DFT results

Formula, Space group, Functional, Remark, Formation enthalpy [eV atom⁻¹]
CaSnPbTe₃, No. 44, DFT-LDA, doubtful: it includes the strain energy of another functional's geometry, -0.75